## rhombohedral CuGa₃Rh₄ [R-3m]
r2SCAN results
bare Drude plasma energy: 5.06 eV
lowest of the three principal unscreened plasma energies: 4.66 eV
lowest volume plasmon energy E_p: 19.98 eV
solar absorptance at zero transmittance: 44 %
daylight transmission at 10 nm thickness: 26 %
width of the hyperbolic region: 0.00 eV

## tetragonal CoGaSrZn₂ [P4/mmm]
r2SCAN results
bare Drude plasma energy: 2.39 eV
lowest of the three principal unscreened plasma energies: 2.31 eV
lowest volume plasmon energy E_p: 12.68 eV
solar absorptance at zero transmittance: 53 %
daylight transmission at 10 nm thickness: 21 %
width of the hyperbolic region: 0.00 eV

## Sr2AgGaN [P21/m]
r2SCAN results
bare Drude plasma energy: 3.10 eV
lowest of the three principal unscreened plasma energies: 1.71 eV
lowest volume plasmon energy E_p: 10.78 eV
solar absorptance at zero transmittance: 53 %
daylight transmission at 10 nm thickness: 57 %
width of the hyperbolic region: 0.60 eV

## cubic Ni₂₀P₆Zn₃ [Fm-3m]
r2SCAN results
bare Drude plasma energy: 1.59 eV
lowest volume plasmon energy E_p: 20.23 eV
−ε_1/ε_2 at 633 nm: 0.26
solar absorptance at zero transmittance: 42 %
daylight transmission at 10 nm thickness: 29 %
average imaginary part of the interband relative permittivity (800–2500 nm): 47

## Pd5AuGe [P4/mmm]
r2SCAN results
bare Drude plasma energy: 5.53 eV
lowest of the three principal unscreened plasma energies: 4.83 eV
−ε_1/ε_2 at 633 nm: 0.45
solar absorptance at zero transmittance: 36 %
daylight transmission at 10 nm thickness: 30 %
width of the hyperbolic region: 0.00 eV

## NiZnSn [F-43m]
r2SCAN results
bare Drude plasma energy: 8.03 eV
lowest volume plasmon energy E_p: 14.69 eV
−ε_1/ε_2 at 633 nm: 0.44
solar absorptance at zero transmittance: 29 %
daylight transmission at 10 nm thickness: 37 %
average imaginary part of the interband relative permittivity (800–2500 nm): 13

## tetragonal GaPd₃ [P4/mbm]
r2SCAN results
bare Drude plasma energy: 4.54 eV
lowest of the three principal unscreened plasma energies: 4.45 eV
−ε_1/ε_2 at 633 nm: 0.22
solar absorptance at zero transmittance: 39 %
daylight transmission at 10 nm thickness: 23 %
width of the hyperbolic region: 0.00 eV

## orthorhombic Al₂AuBaMg [Imm2]
r2SCAN results
bare Drude plasma energy: 4.35 eV
lowest of the three principal unscreened plasma energies: 4.01 eV
lowest volume plasmon energy E_p: 10.94 eV
−ε_1/ε_2 at 633 nm: 0.17
solar absorptance at zero transmittance: 39 %
daylight transmission at 10 nm thickness: 24 %

## SrPdAs [P-6m2]
r2SCAN results
bare Drude plasma energy: 4.63 eV
lowest of the three principal unscreened plasma energies: 0.62 eV
lowest volume plasmon energy E_p: 12.43 eV
solar absorptance at zero transmittance: 50 %
width of the hyperbolic region: 0.62 eV

## hexagonal B₂Nd₃Ni₁₃ [P6/mmm]
r2SCAN results
bare Drude plasma energy: 2.52 eV
lowest volume plasmon energy E_p: 13.74 eV
−ε_1/ε_2 at 633 nm: 0.26
solar absorptance at zero transmittance: 36 %
daylight transmission at 10 nm thickness: 21 %
width of the hyperbolic region: 0.00 eV

## Hg2SnS [P21/m]
r2SCAN+rVV10 results
bare Drude plasma energy: 3.00 eV
lowest of the three principal unscreened plasma energies: 2.06 eV
lowest volume plasmon energy E_p: 12.37 eV
solar absorptance at zero transmittance: 51 %
daylight transmission at 10 nm thickness: 23 %
width of the hyperbolic region: 0.00 eV

## hexagonal CScSeZr [P6₃mc]
r2SCAN results
bare Drude plasma energy: 3.58 eV
lowest of the three principal unscreened plasma energies: 1.16 eV
lowest volume plasmon energy E_p: 1.07 eV
extent of the optically clear region above the plasmon energy: 0.00 eV
solar absorptance at zero transmittance: 59 %
daylight transmission at 10 nm thickness: 35 %

## Ba2RuIrGa6 [Fm-3m]
r2SCAN results
bare Drude plasma energy: 2.38 eV
lowest volume plasmon energy E_p: 12.68 eV
solar absorptance at zero transmittance: 56 %
daylight transmission at 10 nm thickness: 27 %
average imaginary part of the interband relative permittivity (800–2500 nm): 14

## tetragonal AlCo₂Ir₂V₂Zn [P-4m2]
r2SCAN results
bare Drude plasma energy: 2.14 eV
lowest of the three principal unscreened plasma energies: 1.80 eV
lowest volume plasmon energy E_p: 17.90 eV
solar absorptance at zero transmittance: 44 %
daylight transmission at 10 nm thickness: 11 %
width of the hyperbolic region: 0.00 eV

## rhombohedral CuGe₄Ni₂ [R-3m]
r2SCAN results
bare Drude plasma energy: 6.12 eV
lowest of the three principal unscreened plasma energies: 4.55 eV
lowest volume plasmon energy E_p: 17.70 eV
−ε_1/ε_2 at 633 nm: 0.25
solar absorptance at zero transmittance: 34 %
daylight transmission at 10 nm thickness: 21 %

## tetragonal Al₇GeSr₂ [P4mm]
r2SCAN results
bare Drude plasma energy: 4.58 eV
lowest of the three principal unscreened plasma energies: 2.08 eV
lowest volume plasmon energy E_p: 13.13 eV
solar absorptance at zero transmittance: 40 %
daylight transmission at 10 nm thickness: 15 %
width of the hyperbolic region: 0.12 eV